Computed values

## Ti4InC2Se (P-6m2)
SevenNet-l3i5 (machine-learned potential) results
cell volume: 115.8 Å³
number of formula units Z: 1

## orthorhombic K3NiSiO5 (Cmc2_1)
DFT (r2SCAN) results
cell volume V (Z = 4): 668.4 Å³

## tetragonal Cd4ZnS5 (I-4)
r2SCAN+rVV10 results
cell volume V: 475.0 Å³
number of formula units Z: 2

## monoclinic PaPuBr6 (C2/m)
r2SCAN+rVV10 results
unit cell volume (16 atoms): 575.2 Å³

## Sn3Ge3N8 (R-3m)
MACE-MPA-0 (machine-learned potential) results
cell volume V (hexagonal axes): 496.6 Å³
number of formula units Z: 3
volume per atom: 11.82 Å³

## trigonal Mg4Cd2SeS5 (P3m1)
DFT (r2SCAN) results
unit-cell volume (Z = 1): 289.4 Å³

## MoSnS2Se2 (Pm)
BEEF-vdW results
volume of the conventional unit cell: 152.6 Å³
number of atoms in the cell: 6

## orthorhombic ordered MgTe0.2Se0.8 (Immm)
MACE-MPA-0 (machine-learned potential) results
volume of the conventional unit cell (20 atoms): 439.5 Å³